Computed values

| Formula | Symmetry | System | Functional | a-axis phonon thermal conductivity κ_ph [W/(m K)] | Lattice thermal conductivity along the b axis [W/(m K)] | κ_lat (c axis) [W/(m K)] |
|---|---|---|---|---|---|---|
| MnSO4 | Pmn21 | at 300 K | r2SCAN+U | 2.9 | 2.6 | 3.0 |